First-principles data

Formula, Space group, Method, Result
KBaNpO4, "I4mm, no. 107", r²SCAN, cell volume 255.1 Å³; number of formula units Z 2
ScBN2, "P-62m, no. 189", rev-vdW-DF2, volume of the conventional unit cell 128.3 Å³; number of atoms in the cell 12
LaFeCN, "P4/nmm, no. 129", PET-OMat-S (machine-learned potential), conventional cell volume (8 atoms) 97.86 Å³
Re4CoNiSn6, Immm, GGA-PBEsol, cell volume (24 atoms) 456.5 Å³; volume per atom 19.02 Å³
Cs2AgYCl6, Fm-3m, GGA-PBEsol, unit-cell volume (Z = 4) 1180 Å³; volume per atom 29.49 Å³
LaNiSb2, "P4/nmm, no. 129", r²SCAN, cell volume (Z = 2) 197.2 Å³
Cu3TaSe2S2, "Cmm2, no. 35", GGA-PBE, unit-cell volume (16 atoms) 361.1 Å³
Sn3Si2C3, Fmm2, OFR2, volume of the conventional unit cell (Z = 4) 546.8 Å³; volume per atom 17.09 Å³
Cr2NiP, "I-4, no. 82", r²SCAN, cell volume (Z = 8) 398.1 Å³; volume per atom 12.44 Å³
wurtzite aluminium arsenide, "P6_3mc, no. 186", GFN1-xTB (tight binding), volume of the conventional unit cell (4 atoms) 86.75 Å³
alpha-trisilicon tetranitride, -, GGA-PBE, unit-cell volume (28 atoms) 301.8 Å³; volume per atom 10.78 Å³
Co4PdNi, "P3m1, no. 156", GGA-PBEsol, unit-cell volume 67.42 Å³; number of formula units Z 1
CaY5, "Cm, no. 8", DFT-LDA, cell volume (12 atoms) 368.4 Å³
Sr2NiNbO6, "I4/m, no. 87", r²SCAN, volume of the conventional unit cell (Z = 2) 239.6 Å³
Ag2CuSbS3, Cc, r2SCAN+rVV10, volume of the unit cell 584.1 Å³; number of formula units Z 4
rocksalt silver monoiodide, -, revPBE, unit cell volume (Z = 4) 251.1 Å³